DFT results

1. Rb2ThH6 (P-62m): r2SCAN magnetization M 0.00 Bohr magnetons per atom
2. CsCr₂F₆ (Imma, no. 74): r2SCAN+U (remark: the magnetic order is undecided) magnetization M 0.78 Bohr magnetons per atom
3. CsInO₂ (R-3m, no. 166): r2SCAN magnetization M 0.00 Bohr magnetons per atom
4. NpTcB₄ (Cmmm, no. 65): r2SCAN (remark: the magnetic order is undecided) magnetization M 0.00 Bohr magnetons per atom
5. Na₂GdCl₅ (Pnma, no. 62): r2SCAN+rVV10 (remark: the magnetic order is undecided) magnetization M 0.88 Bohr magnetons per atom
6. Cs₂Ni₃S₂ (R-3m, no. 166): r2SCAN magnetization M 0.29 Bohr magnetons per atom
7. delafossite AgRhO₂ (R-3m, no. 166): r2SCAN magnetization M 0.00 Bohr magnetons per atom
8. TiTaAl₆ (P4/mmm, no. 123): r2SCAN magnetization M 0.00 Bohr magnetons per atom
9. LiMg₂Ga (I4/mmm, no. 139): r2SCAN magnetization M 0.00 Bohr magnetons per atom
10. VReBr6 (Pnnm): r2SCAN+U+rVV10 magnetization M 0.00 Bohr magnetons per atom
11. Y₂MgPd₂ (P4/mbm, no. 127): PBE magnetization M 0.00 Bohr magnetons per atom
12. La₂CuZn (Fm-3m, no. 225): PBEsol magnetization M 0.00 Bohr magnetons per atom